{"compound": "BiIn₂IrLa", "space_group": "P4/mmm, No. 123", "method": "r2SCAN+rVV10", "unscreened plasma energy of free electrons [eV]": 3.76, "least unscreened plasma energy over polarisations [eV]": 3.60, "lowest plasmon [eV]": 12.22, "sunlight absorbed by an opaque piece [%]": 49, "daylight through a 10 nm film [%]": 18, "width of hyperbolic range [eV]": 0.00}
{"compound": "YLa₃O", "space_group": "Pm3̄m, No. 221", "method": "r2SCAN+rVV10", "unscreened plasma energy of free electrons [eV]": 4.09, "lowest plasmon [eV]": 6.75, "plasmonic quality −ε1/ε2 at 633 nm": 0.81, "sunlight absorbed by an opaque piece [%]": 31, "daylight through a 10 nm film [%]": 27, "mean interband ε2 from 800 to 2500 nm": 40}
{"compound": "Zn₁₁AuY", "space_group": "C2/m, No. 12", "method": "r²SCAN", "unscreened plasma energy of free electrons [eV]": 5.71, "least unscreened plasma energy over polarisations [eV]": 5.01, "lowest plasmon [eV]": 12.17, "plasmonic quality −ε1/ε2 at 633 nm": 0.33, "sunlight absorbed by an opaque piece [%]": 30, "daylight through a 10 nm film [%]": 17}
{"compound": "RhFeV₂", "space_group": "P4/mmm, No. 123", "method": "r²SCAN", "unscreened plasma energy of free electrons [eV]": 5.04, "least unscreened plasma energy over polarisations [eV]": 4.98, "lowest plasmon [eV]": 12.14, "plasmonic quality −ε1/ε2 at 633 nm": 0.19, "sunlight absorbed by an opaque piece [%]": 37, "daylight through a 10 nm film [%]": 21}
{"compound": "Rh₅MoZr₆", "space_group": "Cmmm, No. 65", "method": "r²SCAN", "unscreened plasma energy of free electrons [eV]": 4.28, "least unscreened plasma energy over polarisations [eV]": 4.12, "lowest plasmon [eV]": 11.49, "plasmonic quality −ε1/ε2 at 633 nm": 0.05, "sunlight absorbed by an opaque piece [%]": 40, "daylight through a 10 nm film [%]": 25}
{"compound": "Ca8Au3As2", "space_group": "Cmmm", "method": "r²SCAN", "unscreened plasma energy of free electrons [eV]": 2.39, "least unscreened plasma energy over polarisations [eV]": 1.39, "lowest plasmon [eV]": 10.97, "sunlight absorbed by an opaque piece [%]": 55, "daylight through a 10 nm film [%]": 61, "width of hyperbolic range [eV]": 0.12}
{"compound": "AlPd₂Ba₂", "space_group": "C2/c, No. 15", "method": "r²SCAN", "unscreened plasma energy of free electrons [eV]": 2.43, "least unscreened plasma energy over polarisations [eV]": 1.71, "lowest plasmon [eV]": 7.08, "plasmonic quality −ε1/ε2 at 633 nm": 0.34, "sunlight absorbed by an opaque piece [%]": 43, "daylight through a 10 nm film [%]": 37}
{"compound": "La2RhZn3", "space_group": "Pmm2", "method": "r²SCAN", "unscreened plasma energy of free electrons [eV]": 3.64, "least unscreened plasma energy over polarisations [eV]": 3.47, "lowest plasmon [eV]": 11.81, "plasmonic quality −ε1/ε2 at 633 nm": 0.62, "sunlight absorbed by an opaque piece [%]": 34, "daylight through a 10 nm film [%]": 32}
{"compound": "Ga₂Ti₅C₃", "space_group": "R3̄m, No. 166", "method": "r²SCAN", "unscreened plasma energy of free electrons [eV]": 3.58, "least unscreened plasma energy over polarisations [eV]": 1.47, "lowest plasmon [eV]": 16.78, "sunlight absorbed by an opaque piece [%]": 48, "daylight through a 10 nm film [%]": 24, "width of hyperbolic range [eV]": 0.00}
{"compound": "InZr₆Sc", "space_group": "P6̄m2, No. 187", "method": "r²SCAN", "unscreened plasma energy of free electrons [eV]": 1.50, "least unscreened plasma energy over polarisations [eV]": 1.39, "lowest plasmon [eV]": 9.26, "plasmonic quality −ε1/ε2 at 633 nm": 0.11, "sunlight absorbed by an opaque piece [%]": 38, "daylight through a 10 nm film [%]": 20}
{"compound": "Ga₅AuCa", "space_group": "P4/mmm, No. 123", "method": "r²SCAN", "unscreened plasma energy of free electrons [eV]": 6.41, "least unscreened plasma energy over polarisations [eV]": 5.63, "lowest plasmon [eV]": 13.59, "plasmonic quality −ε1/ε2 at 633 nm": 0.55, "sunlight absorbed by an opaque piece [%]": 27, "daylight through a 10 nm film [%]": 17}
{"compound": "Ir₅La₇", "space_group": "C2/m, No. 12", "method": "r²SCAN", "unscreened plasma energy of free electrons [eV]": 2.83, "least unscreened plasma energy over polarisations [eV]": 2.66, "lowest plasmon [eV]": 11.37, "sunlight absorbed by an opaque piece [%]": 48, "daylight through a 10 nm film [%]": 23, "width of hyperbolic range [eV]": 0.00}
{"compound": "PdMg₂Ca", "space_group": "Cmcm, No. 63", "method": "r²SCAN", "unscreened plasma energy of free electrons [eV]": 5.37, "least unscreened plasma energy over polarisations [eV]": 4.65, "lowest plasmon [eV]": 9.02, "plasmonic quality −ε1/ε2 at 633 nm": 1.9, "sunlight absorbed by an opaque piece [%]": 24, "daylight through a 10 nm film [%]": 46}
{"compound": "In₃Ag₃Ba", "space_group": "Pmmn, No. 59", "method": "r²SCAN", "unscreened plasma energy of free electrons [eV]": 4.31, "least unscreened plasma energy over polarisations [eV]": 3.56, "lowest plasmon [eV]": 9.90, "plasmonic quality −ε1/ε2 at 633 nm": 0.64, "sunlight absorbed by an opaque piece [%]": 31, "daylight through a 10 nm film [%]": 29}
{"compound": "Ca5MgPd6", "space_group": "Immm", "method": "r²SCAN", "unscreened plasma energy of free electrons [eV]": 4.69, "least unscreened plasma energy over polarisations [eV]": 4.62, "lowest plasmon [eV]": 9.70, "plasmonic quality −ε1/ε2 at 633 nm": 1.5, "sunlight absorbed by an opaque piece [%]": 30, "daylight through a 10 nm film [%]": 51}
{"compound": "GaZn₂", "space_group": "Fd3̄m, No. 227", "method": "r²SCAN", "unscreened plasma energy of free electrons [eV]": 10.31, "lowest plasmon [eV]": 12.81, "plasmonic quality −ε1/ε2 at 633 nm": 2.4, "sunlight absorbed by an opaque piece [%]": 9, "daylight through a 10 nm film [%]": 11, "mean interband ε2 from 800 to 2500 nm": 82}
{"compound": "Rh₆La₂Sb", "space_group": "C2/m, No. 12", "method": "r²SCAN", "unscreened plasma energy of free electrons [eV]": 3.23, "least unscreened plasma energy over polarisations [eV]": 2.02, "lowest plasmon [eV]": 11.85, "plasmonic quality −ε1/ε2 at 633 nm": 0.35, "sunlight absorbed by an opaque piece [%]": 38, "daylight through a 10 nm film [%]": 26}
{"compound": "YLa₂Te₄", "space_group": "Imma, No. 74", "method": "r2SCAN+rVV10", "unscreened plasma energy of free electrons [eV]": 2.97, "least unscreened plasma energy over polarisations [eV]": 2.69, "lowest plasmon [eV]": 1.09, "width of clear window above plasmon [eV]": 0.65, "sunlight absorbed by an opaque piece [%]": 70, "daylight through a 10 nm film [%]": 56}
{"compound": "Cu₂Bi₂CaO₄Te₂", "space_group": "I4/mmm, No. 139", "method": "r2SCAN+rVV10", "unscreened plasma energy of free electrons [eV]": 2.85, "least unscreened plasma energy over polarisations [eV]": 1.21, "lowest plasmon [eV]": 1.80, "width of clear window above plasmon [eV]": 0.00, "sunlight absorbed by an opaque piece [%]": 66, "daylight through a 10 nm film [%]": 89}
{"compound": "CuIr₉Nb₂", "space_group": "P4/mmm, No. 123", "method": "r²SCAN", "unscreened plasma energy of free electrons [eV]": 4.93, "least unscreened plasma energy over polarisations [eV]": 3.82, "lowest plasmon [eV]": 13.63, "sunlight absorbed by an opaque piece [%]": 34, "daylight through a 10 nm film [%]": 11, "width of hyperbolic range [eV]": 0.00}
{"compound": "PtIr₆W₅", "space_group": "Immm, No. 71", "method": "r²SCAN", "unscreened plasma energy of free electrons [eV]": 4.06, "least unscreened plasma energy over polarisations [eV]": 3.19, "lowest plasmon [eV]": 9.22, "plasmonic quality −ε1/ε2 at 633 nm": 0.01, "sunlight absorbed by an opaque piece [%]": 34, "daylight through a 10 nm film [%]": 12}
{"compound": "AgPd₆Ba₂B", "space_group": "R3̄m, No. 166", "method": "r²SCAN", "unscreened plasma energy of free electrons [eV]": 2.64, "least unscreened plasma energy over polarisations [eV]": 2.48, "sunlight absorbed by an opaque piece [%]": 47, "daylight through a 10 nm film [%]": 26, "width of hyperbolic range [eV]": 0.00, "mean interband ε2 from 800 to 2500 nm": 27}
{"compound": "Ga₃Ag₆Sr₂", "space_group": "R3̄c, No. 167", "method": "r²SCAN", "unscreened plasma energy of free electrons [eV]": 2.95, "least unscreened plasma energy over polarisations [eV]": 2.71, "lowest plasmon [eV]": 9.68, "plasmonic quality −ε1/ε2 at 633 nm": 0.40, "sunlight absorbed by an opaque piece [%]": 36, "daylight through a 10 nm film [%]": 25}
{"compound": "Zn₃PdSr₂", "space_group": "Fmmm, No. 69", "method": "r²SCAN", "unscreened plasma energy of free electrons [eV]": 4.70, "least unscreened plasma energy over polarisations [eV]": 3.69, "lowest plasmon [eV]": 6.78, "plasmonic quality −ε1/ε2 at 633 nm": 1.3, "sunlight absorbed by an opaque piece [%]": 30}
{"compound": "BaAg2In6", "space_group": "P4/mmm", "method": "r²SCAN", "unscreened plasma energy of free electrons [eV]": 5.37, "least unscreened plasma energy over polarisations [eV]": 3.50, "lowest plasmon [eV]": 10.31, "plasmonic quality −ε1/ε2 at 633 nm": 0.79, "sunlight absorbed by an opaque piece [%]": 23, "daylight through a 10 nm film [%]": 17}
{"compound": "SnInTi₄N₂", "space_group": "P6̄m2, No. 187", "method": "r²SCAN", "unscreened plasma energy of free electrons [eV]": 3.71, "least unscreened plasma energy over polarisations [eV]": 2.28, "lowest plasmon [eV]": 14.61, "sunlight absorbed by an opaque piece [%]": 44, "daylight through a 10 nm film [%]": 22, "width of hyperbolic range [eV]": 0.00}
{"compound": "Sn₂AuSb₂", "space_group": "Pbam, No. 55", "method": "r2SCAN+rVV10", "unscreened plasma energy of free electrons [eV]": 6.09, "least unscreened plasma energy over polarisations [eV]": 5.06, "lowest plasmon [eV]": 14.08, "plasmonic quality −ε1/ε2 at 633 nm": 0.65, "sunlight absorbed by an opaque piece [%]": 24, "daylight through a 10 nm film [%]": 13}
{"compound": "ScB9N", "space_group": "R-3m", "method": "r²SCAN", "unscreened plasma energy of free electrons [eV]": 2.20, "least unscreened plasma energy over polarisations [eV]": 1.80, "sunlight absorbed by an opaque piece [%]": 69, "daylight through a 10 nm film [%]": 71, "width of hyperbolic range [eV]": 0.00, "mean interband ε2 from 800 to 2500 nm": 11}
{"compound": "CsCl-type ZnTm", "method": "r²SCAN", "unscreened plasma energy of free electrons [eV]": 4.84, "lowest plasmon [eV]": 13.34, "sunlight absorbed by an opaque piece [%]": 46, "daylight through a 10 nm film [%]": 25, "mean interband ε2 from 800 to 2500 nm": 13}
{"compound": "Pt₃SrSi₂", "space_group": "P6₃/mmc, No. 194", "method": "r²SCAN", "unscreened plasma energy of free electrons [eV]": 5.58, "least unscreened plasma energy over polarisations [eV]": 1.40, "lowest plasmon [eV]": 15.98, "plasmonic quality −ε1/ε2 at 633 nm": 0.10, "sunlight absorbed by an opaque piece [%]": 40}
{"compound": "MgBaSb₂", "space_group": "I4/mmm, No. 139", "method": "r2SCAN+rVV10", "unscreened plasma energy of free electrons [eV]": 3.27, "least unscreened plasma energy over polarisations [eV]": 0.16, "lowest plasmon [eV]": 1.77, "width of clear window above plasmon [eV]": 0.00, "sunlight absorbed by an opaque piece [%]": 56, "daylight through a 10 nm film [%]": 65}
{"compound": "Ca6Mg2Rh", "space_group": "Fm-3m", "method": "r²SCAN", "unscreened plasma energy of free electrons [eV]": 3.53, "lowest plasmon [eV]": 9.42, "plasmonic quality −ε1/ε2 at 633 nm": 1.7, "sunlight absorbed by an opaque piece [%]": 27, "daylight through a 10 nm film [%]": 58, "mean interband ε2 from 800 to 2500 nm": 31}